First-principles data

formula, symmetry, theory, result
Ge1 Mg1 Sc1, No. 194, PBEsol, volume of the unit cell (6 atoms) 111.5 Å³; volume per atom 18.58 Å³
Bi4 Mn3 O12 Sc1, No. 5, HSE06, volume of the conventional unit cell (40 atoms) 512.4 Å³